{"formula": "Ca₄LuO(BO₃)₃", "sg": "Cm", "xc": "r²SCAN", "remark": "signs depend on the cell's orientation", "electronic contribution to the electro-optic coefficient r62 [pm/V]": -0.75, "electronic contribution to the electro-optic coefficient r21 [pm/V]": -0.75, "electronic contribution to the electro-optic coefficient r33 [pm/V]": 0.24, "electronic contribution to the electro-optic coefficient r11 [pm/V]": 0.32, "electronic contribution to the electro-optic coefficient r42 [pm/V]": -0.46, "electronic contribution to the electro-optic coefficient r31 [pm/V]": 0.33}
{"formula": "AgPN₂", "sg": "I4̄2d", "xc": "r²SCAN", "remark": "signs depend on the cell's orientation", "electronic contribution to the electro-optic coefficient r41 [pm/V]": -0.96, "electronic contribution to the electro-optic coefficient r63 [pm/V]": -0.92}
{"formula": "brushite CaHPO₄·2H₂O", "xc": "r²SCAN and r²SCAN+rVV10", "remark": "signs depend on the cell's orientation", "electronic contribution to the electro-optic coefficient r33 [pm/V]": -0.43, "electronic contribution to the electro-optic coefficient r51 [pm/V]": 0.28, "electronic contribution to the electro-optic coefficient r42 [pm/V]": -0.18, "electronic contribution to the electro-optic coefficient r31 [pm/V]": 0.04, "electronic contribution to the electro-optic coefficient r13 [pm/V]": 0.28, "electronic contribution to the electro-optic coefficient r11 [pm/V]": -0.01}
{"formula": "Li₈SiO₆", "sg": "P6₃cm", "xc": "r²SCAN", "remark": "signs depend on the cell's orientation", "electronic contribution to the electro-optic coefficient r33 [pm/V]": 0.44, "electronic contribution to the electro-optic coefficient r13 [pm/V]": -0.20, "electronic contribution to the electro-optic coefficient r51 [pm/V]": -0.20}
{"formula": "ordered Sn₀.₅Ge₀.₅Se", "sg": "Pmc2₁", "xc": "r²SCAN and r²SCAN+rVV10", "remark": "signs depend on the cell's orientation", "electronic contribution to the electro-optic coefficient r33 [pm/V]": -0.09, "electronic contribution to the electro-optic coefficient r42 [pm/V]": -0.69, "electronic contribution to the electro-optic coefficient r23 [pm/V]": -0.73, "electronic contribution to the electro-optic coefficient r13 [pm/V]": -0.45, "electronic contribution to the electro-optic coefficient r51 [pm/V]": -0.47}
{"formula": "Li2SeO4·H2O", "sg": "P21", "xc": "r²SCAN", "remark": "signs depend on the cell's orientation", "electronic contribution to the electro-optic coefficient r22 [pm/V]": 0.36, "electronic contribution to the electro-optic coefficient r32 [pm/V]": -0.27, "electronic contribution to the electro-optic coefficient r52 [pm/V]": 0.08, "electronic contribution to the electro-optic coefficient r12 [pm/V]": -0.18, "electronic contribution to the electro-optic coefficient r41 [pm/V]": 0.08, "electronic contribution to the electro-optic coefficient r43 [pm/V]": -0.26}
{"formula": "GeO₂", "sg": "Cc", "xc": "r²SCAN", "remark": "signs depend on the cell's orientation", "electronic contribution to the electro-optic coefficient r11 [pm/V]": -1.10, "electronic contribution to the electro-optic coefficient r53 [pm/V]": 0.76, "electronic contribution to the electro-optic coefficient r21 [pm/V]": 0.63, "electronic contribution to the electro-optic coefficient r31 [pm/V]": 0.77, "electronic contribution to the electro-optic coefficient r23 [pm/V]": 0.41, "electronic contribution to the electro-optic coefficient r42 [pm/V]": 0.41}
{"formula": "rhombohedral CsGeCl₃", "xc": "r²SCAN and r²SCAN+rVV10", "remark": "signs depend on the cell's orientation", "electronic contribution to the electro-optic coefficient r51 [pm/V]": -1.06, "electronic contribution to the electro-optic coefficient r33 [pm/V]": -3.50, "electronic contribution to the electro-optic coefficient r22 [pm/V]": -0.29, "electronic contribution to the electro-optic coefficient r13 [pm/V]": -1.00}
{"formula": "Al4SiC4", "sg": "P63mc", "xc": "r²SCAN", "remark": "signs depend on the cell's orientation", "electronic contribution to the electro-optic coefficient r33 [pm/V]": 0.66, "electronic contribution to the electro-optic coefficient r13 [pm/V]": 0.03, "electronic contribution to the electro-optic coefficient r51 [pm/V]": 0.03}
{"formula": "ordered Sn₀.₇₅Ge₀.₂₅Se", "sg": "Pm", "xc": "r²SCAN and r²SCAN+rVV10", "remark": "signs depend on the cell's orientation", "electronic contribution to the electro-optic coefficient r33 [pm/V]": 0.32, "electronic contribution to the electro-optic coefficient r11 [pm/V]": -0.73, "electronic contribution to the electro-optic coefficient r62 [pm/V]": -1.78, "electronic contribution to the electro-optic coefficient r31 [pm/V]": -0.28, "electronic contribution to the electro-optic coefficient r51 [pm/V]": -0.18, "electronic contribution to the electro-optic coefficient r23 [pm/V]": -0.42}